Within BEEF-vdW, Hf<sub>3</sub>PtSe<sub>8</sub> in P1 (Cm ordering) (remark: doubtful: it includes the strain energy of another functional's geometry) is found to have a configurational energy (C2/m ordering taken as zero) of -0.106 meV atom⁻¹.